First-principles data

Within r²SCAN+rVV10, monoclinic CuPtTe<sub>4</sub> [No. 10] is found to have a plasma energy of 3.84 eV, a r.m.s. Fermi speed of 5.30 ×10⁵ m/s, a figure of merit ρ<sub>0λ</sub> of 19.2 ×10⁻¹⁶ Ω m², a plasma frequency along the direction where it is lowest of 2.68 eV, a largest principal plasma frequency of 4.82 eV and a ρ<sub>0λ</sub> along the best axis of 14.1 ×10⁻¹⁶ Ω m².
orthorhombic VW<sub>5</sub>Ir<sub>6</sub> [No. 71] was studied in r²SCAN, where its average interband ε₂ between 800 and 2500 nm equals 20.
tetragonal ZnAl<sub>2</sub> [No. 139] was studied in r²SCAN, where its density of states at the Fermi level equals 0.36 per eV per atom.
Within r²SCAN+rVV10, Fm-3m SrSe(100) on F-43m GaAs(110) is found to have a work of separation (WoS) of 0.334 J m⁻², a d<sub>min</sub> (film–substrate) of 2.55 Å and an interfacial dipole of -0.865 eV.
rhombohedral LiScSn<sub>2</sub>O<sub>6</sub> [No. 146] (ε = +2.4% along [0001], all other strain components zero) was studied in r²SCAN, where its E<sub>strain</sub> equals 4.902 meV/atom and its uniaxial stress (tension positive) equals 5.641 GPa.
InTa4Te6Se2 [Imm2] was studied in r²SCAN+rVV10, where its In-site V<sub>zz</sub> equals -3.98 ×10²¹ V/m², its η<sub>Q</sub>(In) equals 0.47, its magnitude of C<sub>Q</sub>(In) equals 74.4 MHz, its highest zero-field quadrupole resonance frequency of the In nuclei equals 12.2 MHz, its Se-site V<sub>zz</sub> equals -2.44 ×10²¹ V/m² and its η<sub>Q</sub>(Se) equals 0.16.
Within r²SCAN+rVV10 with HSE06 band edges, S substituting for P in hexagonal K<sub>5</sub>AuP<sub>2</sub> [No. 194] (in the growth environment that most promotes this defect) is found to have a defect formation energy of the +1 charge state for E<sub>F</sub> at the valence band edge of 0.27 eV and a defect formation energy of the 0 charge state for E<sub>F</sub> at the valence band edge of 1.46 eV.
Within r²SCAN, monoclinic LaRuSi<sub>2</sub>(001) [No. 11] (top layer Si, then La) is found to have a work function of 4.24 eV.
Within HSE06, cubic Ce<sub>2</sub>Ac<sub>2</sub>O<sub>7</sub> [No. 227] is found to have a computed minimum direct energy gap of 4.10 eV, a computed E<sub>g</sub>^SOC of 3.83 eV and a computed min. direct gap (incl. SOC) of 3.83 eV.
Within revTPSS, TaPd [P4/nmm] (remark: doubtful: it includes the strain energy of another functional's geometry) is found to have a formation energy per atom of -0.35 eV/atom.
monoclinic RbCuPuCl<sub>5</sub> [No. 15] was studied in r²SCAN+rVV10 shifted to the HSE06 gap, where its n at 589 nm along the indicatrix axis 27° from the crystallographic c axis equals 1.79, its refractive index n at 48° from [100] (λ = 589 nm) equals 1.85 and its b-axis refractive index at 589 nm equals 1.87.
Within r²SCAN+rVV10 shifted to the HSE06 gap, monoclinic C<sub>5</sub>H<sub>5</sub>ClCuN<sub>2</sub>O<sub>3</sub> [No. 15] is found to have a refractive index at 589 nm normal to the bc plane of 1.66, a b-axis refractive index at 589 nm of 1.91 and a n<sub>c</sub>(589 nm) of 1.94.
Within HISS, monoclinic B<sub>3</sub>AlN<sub>3</sub>As [No. 8] is found to have a lowest zone-center optical phonon frequency (negative if imaginary) of 217.4 cm^-1.
C30H40Br2O2S2 [P-1] was studied in r²SCAN+rVV10, where its computed electronic band gap equals 3.14 eV.
Within GW (G₀W₀@r²SCAN), neutral As on the P site (site 2 of 2) in orthorhombic Ga<sub>6</sub>P<sub>4</sub>SbAs [No. 21] (cell size N<sub>atoms</sub> = 48) is found to have a computed largest spacing between adjacent energy levels near the Fermi level of 1.461 eV and a computed energy of the lowest unoccupied state relative to the highest occupied state of 1.461 eV.
Within r²SCAN, Ba2Zn3Al [Fmmm] is found to have an Al-site V<sub>zz</sub> of 0.33 ×10²¹ V/m², a η<sub>Q</sub>(Al) of 0.19, a magnitude of C<sub>Q</sub>(Al) of 1.15 MHz and a highest zero-field quadrupole resonance frequency of the Al nuclei of 0.344 MHz.
Within r²SCAN+rVV10, P63/mmc BN(0001) on P63/mmc BaAgSb(0001) is found to have a work of separation (WoS) of 0.343 J m⁻², a d<sub>min</sub> (film–substrate) of 3.11 Å and an interfacial dipole of 0.111 eV.
Within SCAN, Pb substituting for Tl in hexagonal thallium(I) phosphate [No. 173] (16.7% Pb substitution) is found to have a computed largest spacing between adjacent energy levels near the Fermi level of 2.445 eV and a computed energy of the lowest unoccupied state relative to the highest occupied state of 0.000 eV.
Sb substituting for Si (site 4 of 4) in Hf2PdNiSi4 [Pm] (1 in 16) was studied in HSE06, where its N(E) within ~0.4 eV of E<sub>F</sub> equals 0.363 states/eV per atom.
Within r²SCAN + spin-orbit coupling, orthorhombic Ba<sub>2</sub>LaSnS<sub>5</sub> [No. 36] (remark: The undoped crystal's own electrons and holes change the coefficient by 10 μV/K or more up to 10²¹ per cm³ at 300 K, up to 10²¹ at 600 K and up to 10²¹ at 900 K, and the second set's often at heavier doping and lower temperature too. Those values, of which some even have their sign reversed, hang on the overlap, and on giving electrons and holes the same relaxation time. r2SCAN can close a real gap. HSE06 gives these bands no gap) is found to have an intrinsic Seebeck coefficient at room temperature of 2 uV/K, an intrinsic Seebeck coefficient at 600 K of 4 uV/K and an intrinsic Seebeck coefficient at 900 K of 6 uV/K.
Within LDA, neutral Hg on the Zn site (site 2 of 6) in rhombohedral HgZn<sub>3</sub>S<sub>4</sub> [No. 160] (supercell size: 48 atoms, reference: pure elements) (remark: doubtful: it includes the strain energy of another functional's geometry) is found to have a ΔE<sub>f</sub> of 0.82 eV.
cubic Pd<sub>7</sub>Ga [No. 225] was studied in HSE06, where its mean atomic volume equals 14.8 A^3/atom.
monoclinic FeAs<sub>4</sub> [No. 12] (for T = 600 K) was studied in r²SCAN, where its frequency at which the normalised accumulated lattice thermal conductivity reaches 50% equals 88 cm^-1 and its frequency at which the normalised accumulated lattice thermal conductivity reaches 90% equals 183 cm^-1.
monoclinic BaSiP<sub>2</sub>O<sub>8</sub> [No. 12] (at 6 gigapascals) was studied in G0W0+BSE, where its RI at 589 nm (incl. excitons) equals 1.706.
Within r²SCAN+U+rVV10, TlNiInCl6 [P312] is found to have an average net Bader charge per Tl atom of 0.80 e, an average net Bader charge per Ni atom of 1.19 e, an average net Bader charge per In atom of 1.75 e and an average net Bader charge per Cl atom of -0.62 e.
Within r²SCAN, orthorhombic V<sub>3</sub>WRu<sub>2</sub> [No. 65] is found to have a mean Bader basin volume V<sub>Bader</sub> of V of 9.5 Å3, a mean Bader basin volume V<sub>Bader</sub> of W of 17.7 Å3 and a mean Bader basin volume V<sub>Bader</sub> of Ru of 17.9 Å3.
tetragonal Hf<sub>2</sub>PdSb<sub>3</sub> [No. 115] was studied in r²SCAN-L, where its mean atomic volume equals 22.3 A^3/atom.
Within r²SCAN+rVV10, orthorhombic C<sub>4</sub>H<sub>6</sub>CuO<sub>5</sub> [No. 31] is found to have a rate of change of the band gap with pressure of 0.6 meV/GPa, a computed volume deformation potential of the band gap a<sub>V</sub> of -0.01 eV, a computed a<sub>V</sub> (lowest direct gap) of -0.08 eV, a fractional change in magnetic moment per fractional change in volume of 0.02 and a bulk modulus under hydrostatic loading of 18.9 GPa.
rhombohedral cesium lead fluoride was studied in r²SCAN (remark: without LO-TO splitting), where its highest optical phonon frequency at Γ equals 410 cm^-1.
trigonal InAl<sub>3</sub>NAs<sub>3</sub> [No. 156] was studied in r²SCAN, where its formation energy per atom equals -0.33 eV/atom.
sigma-Ni2P2O7 [P21/c] (at 300 K) was studied in r²SCAN+U, where its upper cut-off frequency enclosing 50% of the integrated spectral thermal conductivity κ(ω) for 100 nm grains equals 82 cm^-1 and its upper cut-off frequency enclosing 90% of the integrated spectral thermal conductivity κ(ω) for 100 nm grains equals 237 cm^-1.
monoclinic CaPt<sub>3</sub>In<sub>6</sub> [No. 11] was studied in r²SCAN, where its formation energy per atom equals -0.62 eV/atom.